Compound & Space group & Method & Cell volume per atom [Å³/atom] \\
\hline
ZrTa4Ru5 & P4/mmm & r2SCAN & 16 \\